Calculated properties

According to r²SCAN, the Pt-Ga compound Pt$_7$Ga (Fm$\bar{3}$m) has a cell volume V of 488.3 Å³ and a number of formula units Z of 4.

According to WC, Hg$_2$SSe (R$\bar{3}$m) has a cell volume V (hexagonal axes) of 259.4 Å³ and a number of formula units Z of 3.

At the r2SCAN+rVV10 level, spinel CdSc$_2$S$_4$ shows a cell volume V of 1238 Å³ and a number of formula units Z of 8.

According to optB88-vdW, Pb$_3$SiGe$_4$ (Amm2) has a cell volume V of 494.2 Å³ and a number of formula units Z of 2.